Simulation summary

r2SCAN with HSE06 band edges run on wurtzite AlN [P63mc], Gd on Al's site finished: non-4f unpaired-electron count for net charge +1 = 1, non-4f unpaired-electron count for net charge 0 = 0.00